First-principles data

We ran PBE0 on an Y_Ge center in alpha-quartz GeO2 in P3121 (remark: Y_Ge can rearrange into a lower defect; the host may rearrange around Y_Ge(+1)) and found that its (+/0) defect level above the top of the valence band is 1.52 eV.

We ran r²SCAN on Ta4MoReN4 in Cmmm and found that its total magnetic moment per atom is 0.0 μB/atom.

We ran r2SCAN+rVV10 with HSE06 band edges on TiN(001) in contact with MgTiO3(10−14) (ilmenite type) and found that its Schottky barrier height for electrons is 0.76 eV.

When Tl3Ga9O2S13 in P-6 is calculated with r²SCAN, the G is 17.9 GPa, the modulus of elasticity in tension is 46.5 GPa, the Poisson ratio (ν) is 0.30, the mass per unit volume is 4.68 g/cc, the modulus of hydrostatic compression is 38.4 GPa and the universal elastic anisotropy index is 0.40.